RuCo2GeSi2 (space group P4mm, tetragonal) by r²SCAN => lowest q = 0 optical phonon frequency ν_opt (minus sign if imaginary) 106.2 cm^-1